| Crystal | Space group | System | Theory | Result |
|---|---|---|---|---|
| Y2Cu2Si | C2/c | - | r²SCAN | Y 4d projected DOS at the Fermi level (states/eV per Y atom) 0.97; Cu 3d projected DOS at the Fermi level (states/eV per Cu atom) 0.095; Si 3p projected DOS at the Fermi level (states/eV per Si atom) 0.27 |
| La2SnO5 | Pnma | - | r²SCAN | 5p orbital population per Sn atom (occupied states) 0.9; occupied Sn 5p band centre relative to the VBM -3.16 eV; 2p orbital population per O atom (occupied states) 4.9; occupied O 2p band centre relative to the VBM -1.43 eV |
| MgNiAl9 | P6_3/mmc | - | r²SCAN | L* (CIELAB colour) 88; a* 0.00; b* value -4; CIELAB chroma C* 4 |
| ScHfMo4 | F-43m | - | WC | average DOS within approximately ±0.2 eV of the Fermi level 0.736 states/eV per atom |
| SrLa6In5 | Immm | - | r²SCAN | density 6.39 g/cm³ |
| ScGa2RhO6 | Cm | (20-1) surface | r²SCAN | surface energy 0.92 J m-2 |
| Rb3WH7 | Fmm2 | - | r²SCAN | abs(m_spin) on W (SOC) 0.56 μB |
| LaMn2In2B | P4/mmm | on the lattice of LaRu2In2B | PBEsol+DMFT | largest screened d-shell local moment in the paramagnetic phase 2.553 μB; maximum equal-time d-shell moment 2.996 μB |